Computed values

| Compound | Space group | Method | Result |
|---|---|---|---|
| orthorhombic TlCaIn₂Br₅ | Cmc2₁ | r²SCAN+rVV10 | Tl 6s PDOS per atom integrated over occupied states 1.9; centre of gravity of the occupied Tl 6s states with respect to the top of the valence band -4.51 eV; Tl 6p PDOS per atom integrated over occupied states 0.8; In 5s PDOS per atom integrated over occupied states 1.9; centre of gravity of the occupied In 5s states with respect to the top of the valence band -2.56 eV; In 5p PDOS per atom integrated over occupied states 0.9 |
| tetragonal ordered SnAs₀.₇₅P₀.₂₅ | P4/mmm | r2SCAN meta-GGA | intraband plasma frequency 8.57 eV; Fermi velocity vF (rms) 14.3 ×10⁵ m/s; λ × ρ0 9.78 ×10⁻¹⁶ Ω m²; lowest Drude plasma frequency 8.56 eV; maximum plasma frequency 8.57 eV; electrical resistivity times electron mean free path (ρ·λ) for transport along the best axis 9.70 ×10⁻¹⁶ Ω m² |
| MgZnSeS | P3m1 | r2SCAN meta-GGA | highest lattice vibrational frequency 396 cm⁻¹; highest longitudinal-optic mode frequency at the Brillouin zone centre 396 cm⁻¹; average phonon frequency ⟨ω⟩ 199 cm⁻¹; Debye temperature from the mean phonon frequency 381 K; maximum phonon gap 26 cm⁻¹; vibrational energy at 0 K 36.9 meV/atom |
| monoclinic Co₂Rh₂Ir₃ | C2/m | r²SCAN + spin-orbit coupling | Rh orbital moment for magnetization along the b axis -0.011 μB |